Q: What does DFT-r2SCAN give for AcF3 [P63/mmc]?
A: The cell volume is 121.2 Å³ and the number of formula units Z is 2.

Task: estimate the PET-OMat-S (machine-learned potential) result for orthorhombic VSn$_{2}$ [Fddd].
Answer: cell volume (Z = 16) 983.3 Å³

Q: What does DFT-PBEsol give for monoclinic AuSn$_{2}$ [C2/c]?
A: The cell volume is 278.3 Å³ and the number of formula units Z is 4.

Task: estimate the DFT-r2SCAN result for orthorhombic AuAl [Pnma].
Answer: cell volume (Z = 4) 138.1 Å³

Q: What does PET-OMat-S (machine-learned potential) give for rhombohedral Cd$_{3}$HgSb$_{4}$As$_{4}$ [R3m]?
A: The cell volume (hexagonal axes) is 979.9 Å³, the number of formula units Z is 3 and the volume per atom is 27.22 Å³.

Task: estimate the PET-OMat-S (machine-learned potential) result for SrPdAg [P-6m2].
Answer: cell volume (Z = 1) 76.72 Å³ and volume per atom 25.57 Å³

Q: What does DFT-r2SCAN give for HgAs2O6 [P-31m]?
A: The cell volume (Z = 1) is 103.7 Å³.

Task: estimate the DFT-r2SCAN result for tetragonal TaGa$_{2}$Al [I$\bar{4}$m2].
Answer: cell volume (Z = 2) 124.3 Å³

Q: What does DFT-r2SCAN give for cubic CaAl$_{2}$O$_{4}$ [Fd$\bar{3}$m]?
A: The cell volume is 602.0 Å³ and the number of atoms in the cell is 56.

Task: estimate the DFT (LDA) result for cubic Li3Bi [Fm-3m].
Answer: cell volume (Z = 4) 283.4 Å³

Q: What does r2SCAN+U give for orthorhombic V$_{2}$OCl$_{2}$ [Fddd]?
A: The cell volume (40 atoms) is 682.0 Å³ and the volume per atom is 17.05 Å³.

Q: What does DFT-PBEsol give for Cr2NbVO8 [Pmmm]?
A: The cell volume (12 atoms) is 121.3 Å³.

Task: estimate the r2SCANh result for monoclinic CaAg$_{16}$Cd$_{7}$Si$_{8}$S$_{32}$ [Cm].
Answer: cell volume (Z = 2) 2866 Å³ and volume per atom 22.39 Å³

Task: estimate the DFT-PBE result for Mo [Im-3m].
Answer: cell volume (2 atoms) 31.64 Å³

Q: What does PET-MAD-S 1.6 (machine-learned potential) give for monoclinic Sc$_{2}$In$_{2}$P$_{3}$F$_{3}$ [C2]?
A: The cell volume is 408.6 Å³, the number of atoms in the cell is 20 and the volume per atom is 20.43 Å³.

Q: What does N12 give for monoclinic Pd$_{2}$Al [C2/m]?
A: The cell volume (12 atoms) is 174.8 Å³.

Q: What does DFT-HSE06 give for MgGeAs2 [I-42d]?
A: The cell volume (Z = 4) is 393.8 Å³.

Task: estimate the DFT-r2SCAN result for monoclinic Na$_{2}$Zn$_{3}$(SeO$_{3}$)$_{4}$ [C2/c].
Answer: cell volume 1193 Å³ and number of formula units Z 4

Task: estimate the DFT-HSE06 result for monoclinic LaAcH$_{2}$Cl$_{4}$ [Pm].
Answer: cell volume 214.9 Å³ and number of atoms in the cell 8

Task: estimate the DFT-HSE06 result for Co2Pt2Ni3 [Cm].
Answer: cell volume 181.9 Å³ and number of formula units Z 2

Task: estimate the DFT-HSE06 result for rhombohedral Bi$_{2}$MgTiO$_{6}$ [R3].
Answer: cell volume (hexagonal axes) 379.2 Å³, number of formula units Z 3 and volume per atom 12.64 Å³

Task: estimate the r2SCAN+U result for monoclinic Sr$_{4}$NiCoFe$_{2}$O$_{12}$ [Cm].
Answer: cell volume (40 atoms) 451.2 Å³

Task: estimate the DFT-PBE result for monoclinic Ta$_{4}$MoWC$_{2}$N$_{4}$ [Cm].
Answer: cell volume (24 atoms) 257.5 Å³

Task: estimate the r2SCAN+D4 result for LiOH·2H2O [P1].
Answer: cell volume (9 atoms) 63.36 Å³

Q: What does r2SCAN+rVV10 give for tetragonal Rb$_{2}$MnI$_{5}$Br [I4mm]?
A: The cell volume is 669.2 Å³, the number of atoms in the cell is 18 and the volume per atom is 37.18 Å³.

Q: What does AM05 give for tetragonal BaSrCa$_{4}$La$_{2}$Ni$_{2}$ [I4/mmm]?
A: The cell volume (20 atoms) is 687.2 Å³.

Q: What does DFT-r2SCAN give for Sr3Ca2Cu [Immm]?
A: The cell volume (12 atoms) is 531.5 Å³.

Task: estimate the r2SCAN+rVV10 result for trigonal Gd$_{2}$PI$_{2}$ [P$\bar{3}$m1].
Answer: cell volume (Z = 1) 156.2 Å³

Q: What does r2SCAN+D4 give for SbPO2F6 [P-1]?
A: The cell volume (Z = 2) is 279.4 Å³.

Q: What does DFT-PBE give for tetragonal ZrTi$_{5}$Te$_{2}$ [P$\bar{4}$m2]?
A: The cell volume is 147.0 Å³ and the number of formula units Z is 1.

Task: estimate the DFT-r2SCAN result for PtNi3Ge2Si2 [Pm].
Answer: cell volume 107.3 Å³ and number of formula units Z 1

Q: What does DFT-r2SCAN give for monoclinic Sr$_{3}$B$_{6}$O$_{11}$F$_{2}$ [P2$_{1}$]?
A: The cell volume is 484.9 Å³ and the number of atoms in the cell is 44.